Calculated properties

- ordered BaSr0.5Ca3.5Cd in I4mm: BEEF-vdW volume of the conventional unit cell 1025 Å³, number of atoms in the cell 24, volume per atom 42.69 Å³
- GaInI2 in Pmma: r2SCAN volume of the conventional unit cell 285.0 Å³, number of formula units Z 2, volume per atom 35.63 Å³
- CuYKO3 in Imm2: r2SCAN volume of the conventional unit cell 160.2 Å³, number of atoms in the cell 12
- CuBaLi in P4/nmm: r2SCAN volume of the conventional unit cell (6 atoms) 168.3 Å³
- tetragonal MgH2: PET-MAD (a learned potential that was trained on r2SCAN), at its own relaxed structure and not DFT's volume of the conventional unit cell (6 atoms) 59.94 Å³
- SnSc2SiSe6 in P-1: r2SCAN+rVV10 volume of the conventional unit cell 537.2 Å³, number of formula units Z 2
- GaBAs2 in R3m: PET-OMAD-S (machine-learned potential) volume of the conventional unit cell (hexagonal axes, Z = 3) 215.4 Å³
- sulvanite NbCu3S4: LDA volume of the conventional unit cell 155.0 Å³, number of atoms in the cell 8, volume per atom 19.37 Å³
- AlSc2K3Sb3H3 in R3: PET-MAD-S 1.6+D3(BJ) (machine-learned potential) volume of the conventional unit cell (hexagonal axes, 36 atoms) 959.4 Å³
- L21 InAu2Y: r2SCAN volume of the conventional unit cell 335.8 Å³, number of atoms in the cell 16
- ordered Sr0.25Ca0.75Sb2 in Cm: r2SCAN volume of the conventional unit cell 727.2 Å³, number of atoms in the cell 24
- LaCuOS in P4/nmm: HSEsol volume of the conventional unit cell (Z = 2) 131.3 Å³
- ordered Ti4InN2Se0.5S0.5 in Imm2: PBEsol volume of the conventional unit cell 421.4 Å³, number of atoms in the cell 32
- Ba2SrPbSe4 in P2/m: r2SCAN+rVV10 volume of the conventional unit cell 262.3 Å³, number of formula units Z 1, volume per atom 32.79 Å³
- Lu2Ti2O7 in C2/m: optB88-vdW volume of the conventional unit cell 317.0 Å³, number of atoms in the cell 22
- Ga5InLaLi in P4/mmm: r2SCAN volume of the conventional unit cell (8 atoms) 161.9 Å³
- Pt in Fm-3m: optB88-vdW volume of the conventional unit cell 63.01 Å³, number of atoms in the cell 4
- Ga6HfTi in P4/mmm: LDA volume of the conventional unit cell 122.9 Å³, number of formula units Z 1
- SnWTa2Te8 in P3m1: rVV10 volume of the conventional unit cell (12 atoms) 347.9 Å³
- Fe7Y4Ge6 in Im-3m: r2SCAN volume of the conventional unit cell 579.7 Å³, number of formula units Z 2
- LaCu2BiO2Se2 in P4mm: MACE-MPA-0 (machine-learned potential) volume of the conventional unit cell (8 atoms) 145.2 Å³
- WMoSe4 in P-6m2: r2SCAN+rVV10 volume of the conventional unit cell 124.2 Å³, number of atoms in the cell 6, volume per atom 20.69 Å³
- ordered LiGa0.75Al0.25Ge in I-42m: r2SCAN volume of the conventional unit cell (24 atoms) 422.9 Å³
- Zn2SnMgO4 in Pmm2: PBEsol volume of the conventional unit cell (8 atoms) 110.4 Å³, volume per atom 13.80 Å³